| Formula | Symmetry | System | Method | Result |
|---|---|---|---|---|
| Ni$_{2}$PaTeO$_{8}$ | Cmmm, no. 65 | - | r²SCAN+U | bare plasma frequency ω$_{pl}$ 1.67 eV; square root of the mean-square Fermi velocity 2.39 ×10⁵ m/s; interconnect figure of merit ρλ 46.1 ×10⁻¹⁶ Ω m²; smallest intraband plasma frequency 1.08 eV; largest principal value of ω$_{p}$ 2.04 eV; electrical resistivity times electron mean free path (ρ·λ) for transport along the best axis 32.8 ×10⁻¹⁶ Ω m² |
| KSbP2Se6 | P21 | - | r²SCAN+rVV10 | electron effective mass along b 2.2 m_e; effective electron mass at 26° to the [10−1] direction 2.8 m_e; effective electron mass at 5° to the [101] direction 4.4 m_e |
| Pt$_{2}$Ni$_{2}$CuRu$_{3}$ | Fmmm, no. 69 | biaxially strained by +2% in the (001) plane | PET-MAD-S 1.6 (machine-learned potential) | energy relative to the unstrained structure 9.428 meV per atom; average in-plane stress (tensile positive) 5.620 GPa |
| BaSrZr2As4O16 | C2/m | - | PET-OMat-S (machine-learned potential) | mean atomic volume 16.3 A^3/atom |